Computed values

At the r2SCAN+rVV10 level, AlLiBr4 in I-4, no. 82 shows an electron effective mass in the ab plane of 0.41 m_0 and an effective mass of electrons along the crystallographic c axis of 0.43 m_0.